La-In-Sn compound La$_{10}$In$_{3}$Sn$_{3}$ (P$\bar{6}$2m) | r2SCAN | field gradient Vzz (In): 4.30 ×10²¹ V/m² | field gradient's asymmetry (In): 0.93 | quadrupole coupling size (In): 80.3 MHz | highest NQR line (In): 12.4 MHz | field gradient Vzz (Sn): -7.27 ×10²¹ V/m² | field gradient's asymmetry (Sn): 0.98
cubic NaCl(100)/tetragonal AgLaOS(001) heterojunction, fit 2 | r2SCAN+rVV10 with HSE06 band edges | valence offset (film less substrate): -3.51 eV | conduction offset (film less substrate): 0.783 eV
Fe2Co3 (I4/mmm) | PBEsol | current weighted mean free path at 300 K: 60 nm | currents spin polarisation towards the majority: 96 %
Nb-Ni compound Nb$_{5}$Ni (Cmmm) | r2SCAN | resistivity times mean free path along worst axis: 15.8 ×10⁻¹⁶ Ω m²